We ran r2SCAN on Y2Ni4IrGa3 in #115 and found that its total spin moment is 0.22 μB per formula unit.